First-principles data

| crystal | symmetry | system | theory | remark | result |
|---|---|---|---|---|---|
| CoNb2O6 | Pbcn | - | r2SCAN+U | without LO-TO splitting | highest Γ-point phonon frequency 875 1/cm |
| MgCdZnO3 | P3m1, trigonal | - | PET-MAD-S 1.6 (machine-learned potential) | - | softest optical mode frequency at q = 0 (negative if unstable) 52.43 1/cm; mean phonon thermal conductivity κ_ph at a temperature of 300 K 18.26 W/m·K; in-plane (⊥ c) lattice thermal conductivity at room temperature 22.52 W/m·K; phonon thermal conductivity along the c-axis at room temperature 9.727 W/m·K; orientation-averaged phonon thermal conductivity at room temperature for isotopically pure material 19.51 W/m·K |
| CuGa3As2Se2 | P-4m2, tetragonal | mobile electrons | r2SCAN + spin-orbit coupling | The undoped crystal's own electrons and holes change the coefficient by 10 μV/K or more up to 10¹⁸ per cm³ at 600 K and up to 10¹⁹ at 900 K, and the second set's often at heavier doping and lower temperature too. Those values hang on the gap, and on giving electrons and holes the same relaxation time. r2SCAN usually makes a gap too narrow. HSE06 gives these bands a gap of 0.91 eV | thermopower at room temperature for a doping level of 1e+18 cm⁻³ -141 μV/K; thermopower at room temperature for a doping level of 1e+19 cm⁻³ -50 μV/K; thermopower at room temperature for a doping level of 1e+20 cm⁻³ -47 μV/K |
| Na4CoO4 | P-1 | (10-1) surface, ending in Na over NaO | r2SCAN+U | - | surface energy γ 0.57 J/m² |
| Ba2Pd2SiGe5 | Amm2 | +3.6% shear strain between [010] and [100] | PBEsol | - | ⟨d_NN⟩ 2.669 Å; minimum first-shell coordination distance d_min of Pd 2.463 Å; first-shell Pd bond distance (max.) 2.564 Å |
| Zr2FeZn | P4/mmm, tetragonal | - | r2SCAN | - | lattice parameter a 3.279 Å; cell parameter along the c axis 6.545 Å; mass per unit volume 7.163 g/cm³; ⟨d_NN⟩ 2.812 Å; Fe–neighbour distance averaged over the 8 closest atoms 2.784 Å |
| Sc2Nb | C2/m, monoclinic | - | r2SCAN | - | shear modulus G 39.2 GPa; Young's modulus (Y) 101 GPa; transverse contraction ratio 0.29; mass per unit volume 4.62 g/cm³; bulk modulus (K) 80.6 GPa; elastic anisotropy (universal index) 0.49 |
| P42/nmc HfO2(001), distorted by relaxation, on Im-3m Mo(100) | - | - | r2SCAN+rVV10 | an idealized interface; this method failed its lab check | ion-relaxed inverse interfacial capacitance C_i⁻¹ 0.2 m²/F; ΔEOT in the static (relaxed-ion) limit 0.1 Å |
| BaSrCu2Se2F2 | P4mm, tetragonal | Se-site N (N_Se), site 1a at 0 0 0.5 | r2SCAN with HSE06 band edges | - | full width at half maximum of the emission band at room temperature for electron capture at charge 0 0.41 eV |
| InP | - | B migration by the interstitial mechanism, zinc-blende, charge +3 | CCSD(T) embedded in RPA+ | The lowest form's or the saddle's largest moves, in the smaller cell and then in HSE06, add up to over 0.8 Å, so HSE06's value is less sure | energy barrier for migration in three dimensions 1.19 eV |
| Na3Ag3W2O6F6 | R-3, rhombohedral | - | r2SCAN | - | vibrational free energy at 50 K 50 meV per atom; vibrational free energy at 100 K 46 meV per atom; vibrational free energy at 200 K 29 meV per atom; vibrational free energy at 298 K 3 meV per atom; vibrational free energy at 600 K -115 meV per atom; vibrational free energy at 1000 K -329 meV per atom |
| Sr2Hf3O8 | C2/m, monoclinic | O-site N (N_O), site 4i at 0.1 0 0.41, in the growth that favours it most | r2SCAN with HSE06 band edges | further charges may be stable | energy of formation for net charge 0 with the electron chemical potential at the VBM 2.19 eV; energy of formation for net charge -1 with the electron chemical potential at the VBM 4.30 eV |
| In4GaP4As | I-4m2, tetragonal | - | PBEsol | - | formation enthalpy -0.22 eV atom⁻¹ |
| AlVO4 | I-4, tetragonal | O vacancy defect (Va_O) | DD-RSH-CAM | further charges may be stable | E(+2/+1) - E_VBM 0.87 eV; E_CBM - E(+2/+1) 7.46 eV; E(+1/0) - E_VBM 5.96 eV; E_CBM - E(+1/0) 2.37 eV; E(0/-1) - E_VBM 6.13 eV; E_CBM - E(0/-1) 2.20 eV |
| cementite-type Co3C | - | (031) facet, terminated by C over 2 Co | r2SCAN | - | direction-averaged surface stress (tensile positive) 2.9 N/m |
| CuAu-type CuInTe2 | - | - | r2SCAN+rVV10 and r2SCAN | - | Fröhlich α (holes) 0.227; hole polaron binding energy 4.5 meV; effective longitudinal optical phonon frequency 20 meV |
| Ti2PtS2Se4 | P3m1 | - | rVV10 | - | mass per unit volume 5.742 g/cm³; ⟨d_NN⟩ 2.523 Å; lattice parameter a 3.608 Å; cell parameter along the c axis 17.21 Å; average distance from the Ti site to its 6 nearest neighbors 2.564 Å |
| Ir4Sn3Si | Pm, monoclinic | - | r2SCAN | - | Re ε_r at 633 nm wavelength -2.4; imaginary part of the dielectric function at 633 nm 17 |
| Co3Ir2 | P2/c | - | r2SCAN | - | worst-axis ρ_0λ 20.1 ×10⁻¹⁶ Ω m²; spin polarization P of the electric current 30 % |
| K3H2Br | P-3m1, trigonal | - | r2SCAN+rVV10 shifted to the HSE06 gap | - | E_onset (direct absorption, α = 1/μm) 4.86 eV; calculated absorption onset energy minus bandgap 0.08 eV; E_onset (direct absorption, α = 10/μm) 4.94 eV; 589 nm absorption coefficient due to k-conserving transitions 0.00 per μm; ideal solar conversion efficiency of a 0.5 micron thick PV cell without phonon-assisted absorption 0.0 % |
| TaNb2VN4 | Pmm2, orthorhombic | at 6 GPa | r2SCAN | - | softest optical mode frequency at q = 0 (negative if unstable) 186.2 1/cm |
| V4O3F5 | Cm | - | r2SCAN+U | - | ΔE_hull 39 meV per atom; mass per unit volume 4.25 g/cm³ |
| Cu2Al2Se3S | C2, monoclinic | at 300 K | r2SCAN | - | lattice thermal conductivity along the a axis within a single 100 nm grain 2.5 W/m·K; single-grain lattice thermal conductivity κ_l (b axis, 100 nm grain) 2.5 W/m·K; κ_L along c in a single 100 nm grain 2.3 W/m·K |
| Au2CdI4 | P-42m | - | LDA | - | softest optical mode frequency at q = 0 (negative if unstable) 15.49 1/cm |